compound; space group; functional; result
U2W; P6/mmm, hexagonal; PBE; "density ρ 19.56 g/cm³; ΔE vs. competing phases 87 meV per atom; E_coh 6.89 eV/atom; density of states at the Fermi energy 1.59 per eV per atom"
FNSr2; R-3m, rhombohedral; r2SCAN+rVV10; "density ρ 4.67 g/cm³; ΔE vs. competing phases -67 meV per atom; E_coh 4.52 eV/atom"
Ni5Be2H2; I-4m2; r2SCAN; "density ρ 7.19 g/cm³; ΔE vs. competing phases 39 meV per atom; E_coh 4.12 eV/atom; density of states at the Fermi energy 0.35 per eV per atom"
CuF5Mn; C2/c, monoclinic; r2SCAN; "density ρ 3.85 g/cm³; E_coh 3.99 eV/atom"
Ga3LaPd2; P6/mmm, hexagonal; r2SCAN+rVV10; "density ρ 8.57 g/cm³; ΔE vs. competing phases 17 meV per atom; E_coh 4.51 eV/atom; density of states at the Fermi energy 0.37 per eV per atom"
Li2ScAlO4; P2/m; r2SCAN; "density ρ 3.42 g/cm³; E_coh 5.79 eV/atom"
B2BeC2; Pbcm, orthorhombic; r2SCAN; "density ρ 2.32 g/cm³; E_coh 6.40 eV/atom; density of states at the Fermi energy 0.02 per eV per atom"
Li2CuN; P6/mmm; r2SCAN; "density ρ 3.54 g/cm³; E_coh 3.29 eV/atom; density of states at the Fermi energy 0.04 per eV per atom"
AcBiOTe2; R-3m; r2SCAN+rVV10; "density ρ 7.84 g/cm³; ΔE vs. competing phases 79 meV per atom; E_coh 4.56 eV/atom"
ZnS2; Pa-3; PBE; "density ρ 3.98 g/cm³; ΔE vs. competing phases 175 meV per atom; E_coh 2.78 eV/atom"
B4H2Sc2Ti; R-3m, rhombohedral; r2SCAN; "density ρ 3.73 g/cm³; ΔE vs. competing phases 65 meV per atom; E_coh 5.54 eV/atom; density of states at the Fermi energy 0.34 per eV per atom"
Li8Sr2Ga9; R3m; r2SCAN; "density ρ 4.11 g/cm³; ΔE vs. competing phases 87 meV per atom; E_coh 2.54 eV/atom; density of states at the Fermi energy 0.40 per eV per atom"
FNaO4SSn; P-1, triclinic; r2SCAN+rVV10; "density ρ 3.80 g/cm³; ΔE vs. competing phases 70 meV per atom; E_coh 4.41 eV/atom"
Li2Tl; Cmcm; r2SCAN; "density ρ 6.38 g/cm³; ΔE vs. competing phases -8 meV per atom; E_coh 2.02 eV/atom; density of states at the Fermi energy 0.27 per eV per atom"
CoLi2O4; P-3m1, trigonal; r2SCAN+U; "density ρ 3.94 g/cm³; ΔE vs. competing phases 20 meV per atom; density of states at the Fermi energy 0.10 per eV per atom"
NO3PZr; Ima2, orthorhombic; r2SCAN+D4; "density ρ 4.72 g/cm³; ΔE vs. competing phases -22 meV per atom"